Computed values

| crystal | symmetry | method | result |
|---|---|---|---|
| Ga2Mg2SeS4 | P-3m1 | r2SCAN+rVV10 and r2SCAN | Frohlich constant for electrons 0.713; polaron binding energy for electrons 28 meV; conduction-band polaron mass 0.25 mₑ |
| NbLi7O6 | R3 | r²SCAN | Frohlich constant for electrons 5.94; hole Fröhlich coupling constant 4.26; E_bind of the hole polaron 378 meV; average longitudinal optical (LO) phonon energy 84 meV |
| Dy2OS2 | Pnma | r²SCAN | Frohlich constant for electrons 1.60; polaron binding energy for electrons 71 meV; conduction-band polaron mass 0.70 mₑ; hole Fröhlich coupling constant 2.42; E_bind of the hole polaron 111 meV; hole-polaron mass m_pol 2.3 mₑ |
| C2H6KN4O4P | Fdd2 | r2SCAN+rVV10 and r2SCAN | Frohlich constant for electrons 11.8; average longitudinal optical (LO) phonon energy 54 meV |
| sulvanite-type copper niobium selenide | - | r²SCAN | Frohlich constant for electrons 0.118; polaron binding energy for electrons 3.9 meV; conduction-band polaron mass 1.1 mₑ; hole Fröhlich coupling constant 0.096; E_bind of the hole polaron 3.2 meV; hole-polaron mass m_pol 0.79 mₑ |
| zinc molybdenum oxide (ZnMoO4) | C2/m | r²SCAN | Frohlich constant for electrons 5.05; polaron binding energy for electrons 290 meV; average longitudinal optical (LO) phonon energy 54 meV |
| calcium hafnium oxide (CaHfO3) | Imma | r²SCAN | Frohlich constant for electrons 2.80; polaron binding energy for electrons 189 meV; conduction-band polaron mass 1.3 mₑ; hole Fröhlich coupling constant 3.48; E_bind of the hole polaron 238 meV; hole-polaron mass m_pol 2.6 mₑ |
| B-type dysprosium(III) oxide | - | r²SCAN | Frohlich constant for electrons 3.13; polaron binding energy for electrons 198 meV; conduction-band polaron mass 2.1 mₑ; hole Fröhlich coupling constant 5.14; E_bind of the hole polaron 333 meV; average longitudinal optical (LO) phonon energy 60 meV |
| Ca2Mg(PO4)2·2H2O | P-1 | r²SCAN | Frohlich constant for electrons 2.50; polaron binding energy for electrons 186 meV; conduction-band polaron mass 0.81 mₑ; hole Fröhlich coupling constant 6.62; average longitudinal optical (LO) phonon energy 72 meV |
| strontium gallium sulfide (SrGa2S4) | Cccm | r²SCAN | Frohlich constant for electrons 1.40; polaron binding energy for electrons 47 meV; conduction-band polaron mass 0.61 mₑ; hole Fröhlich coupling constant 2.11; E_bind of the hole polaron 72 meV; hole-polaron mass m_pol 1.5 mₑ |
| Ga4CaO7 | C2/c | r²SCAN | Frohlich constant for electrons 2.18; polaron binding energy for electrons 120 meV; conduction-band polaron mass 0.57 mₑ; hole Fröhlich coupling constant 7.24; average longitudinal optical (LO) phonon energy 53 meV |
| ScNaGe2O6 pyroxene | - | r²SCAN | Frohlich constant for electrons 2.01; polaron binding energy for electrons 144 meV; conduction-band polaron mass 0.72 mₑ; average longitudinal optical (LO) phonon energy 70 meV |
| Zn3Al2SeS5 | R3 | r²SCAN | Frohlich constant for electrons 0.679; polaron binding energy for electrons 28 meV; conduction-band polaron mass 0.26 mₑ; hole Fröhlich coupling constant 1.86; E_bind of the hole polaron 76 meV; hole-polaron mass m_pol 2.3 mₑ |
| magnesium hexafluorostannate (MgSnF6) | R-3 | r²SCAN | Frohlich constant for electrons 3.77; polaron binding energy for electrons 218 meV; conduction-band polaron mass 1.6 mₑ; average longitudinal optical (LO) phonon energy 55 meV |
| Ba7HfB6O18 | R-3 | r²SCAN | Frohlich constant for electrons 3.59; polaron binding energy for electrons 180 meV; conduction-band polaron mass 1.6 mₑ; average longitudinal optical (LO) phonon energy 48 meV |
| ordered Mg0.5Hg0.5S | P3m1 | r²SCAN | Frohlich constant for electrons 0.760; polaron binding energy for electrons 23 meV; conduction-band polaron mass 0.17 mₑ; hole Fröhlich coupling constant 1.80; E_bind of the hole polaron 56 meV; hole-polaron mass m_pol 1.5 mₑ |